DFT-r2SCAN run on sodium aluminum molybdate in #164 finished: energy separation between the two highest valence bands = 0.14 eV